Compound	Space group	Theory	Result
orthorhombic ZnTa2N4	Ima2	r2SCAN meta-GGA	volume of the conventional unit cell (28 atoms) 335.2 Å³
rhombohedral BaY(BO3)2	R-3	r2SCAN meta-GGA	volume of the conventional unit cell (hexagonal axes, 30 atoms) 430.8 Å³
Sc6TaNbO2	Fm-3m	SevenNet-0 (machine-learned potential)	volume of the conventional unit cell 715.6 Å³; number of atoms in the cell 40; volume per atom 17.89 Å³
alpha-alane	-	PET-OMATPES (a learned potential that was trained on r²SCAN), at its own relaxed structure and not DFT's	volume of the conventional unit cell (hexagonal axes) 199.0 Å³; number of atoms in the cell 24